First-principles data

RbMnF4 [P4/mbm, no. 127] was studied in PBE, where its volume of the unit cell equals 204.5 Å³ and its number of formula units Z equals 2.

Within r²SCAN, BaLaTe4 [C2/m, no. 12] is found to have a volume of the unit cell (24 atoms) of 886.6 Å³.

filled skutterudite LaRu4P12 was studied in optB88-vdW, where its volume of the unit cell equals 544.7 Å³, its number of atoms in the cell equals 34 and its volume per atom equals 16.02 Å³.

BN [F-43m, no. 216] was studied in r2SCAN+D3(BJ), where its volume of the unit cell equals 46.69 Å³ and its number of formula units Z equals 4.

Within r2SCAN+rVV10, ZrPt2Se5Te [Cm, no. 8] is found to have a volume of the unit cell (Z = 2) of 439.4 Å³.

Within PBEsol, RuCo2NiGe4 [Pm, no. 6] is found to have a volume of the unit cell of 106.5 Å³, a number of atoms in the cell of 8 and a volume per atom of 13.32 Å³.

Within HSE06, GeSi3 [I-42d] is found to have a volume of the unit cell of 331.7 Å³, a number of formula units Z of 4 and a volume per atom of 20.73 Å³.

NaEuRhH6 [F-43m] was studied in r²SCAN, where its volume of the unit cell equals 394.2 Å³, its number of atoms in the cell equals 36 and its volume per atom equals 10.95 Å³.

Within PBEsol, PbZnS2 [P4/mmm] is found to have a volume of the unit cell (4 atoms) of 84.26 Å³ and a volume per atom of 21.06 Å³.

Within r²SCAN, Ru13Ir3 [P4/mmm] is found to have a volume of the unit cell (Z = 1) of 228.6 Å³.

Within r²SCAN, La3Au3As2PH3 [R3] is found to have a volume of the unit cell (hexagonal axes) of 664.9 Å³ and a number of formula units Z of 3.

Heusler Co2TiAl [Fm-3m, no. 225] was studied in AM05, where its volume of the unit cell (Z = 4) equals 190.9 Å³.

Within r²SCAN, TiAs2 [P6_422, no. 181] is found to have a volume of the unit cell of 148.6 Å³ and a number of formula units Z of 3.

Within r²SCAN, LiAg2TaSe4 [P-42m] is found to have a volume of the unit cell of 240.5 Å³, a number of atoms in the cell of 8 and a volume per atom of 30.06 Å³.

Ba2LaNbO6 [R-3, no. 148] was studied in PET-OMAD-S (machine-learned potential), where its volume of the unit cell (hexagonal axes) equals 483.0 Å³ and its number of atoms in the cell equals 30.

CePtSi [P-6m2, no. 187] was studied in r²SCAN, where its volume of the unit cell (Z = 1) equals 63.51 Å³.

Within PET-MAD-S 1.6 (machine-learned potential), Sr2GeN2F2 [P-3m1, no. 164] is found to have a volume of the unit cell of 132.1 Å³, a number of formula units Z of 1 and a volume per atom of 18.87 Å³.

Within r²SCAN, Bi2TiO5 [P1, no. 1] is found to have a volume of the unit cell (Z = 10) of 1238 Å³.

Within PBEsol, YRu2Sb2 [I4/mmm, no. 139] is found to have a volume of the unit cell of 205.5 Å³ and a number of atoms in the cell of 10.

NbTi5C2N2 [C2] was studied in PET-OMat-S (machine-learned potential), where its volume of the unit cell (Z = 2) equals 237.4 Å³.

Within r²SCAN, Zn2GeSiSb3As [P1, no. 1] is found to have a volume of the unit cell of 211.0 Å³ and a number of atoms in the cell of 8.

Li3BC2 [C2/m, no. 12] was studied in vdW-DF-cx, where its volume of the unit cell (48 atoms) equals 463.2 Å³.

Within r²SCAN, FeSb2 [I4/mcm] is found to have a volume of the unit cell of 246.5 Å³ and a number of atoms in the cell of 12.

Within r²SCAN, Ba4Zn [I4/mmm, no. 139] is found to have a volume of the unit cell (10 atoms) of 525.4 Å³ and a volume per atom of 52.54 Å³.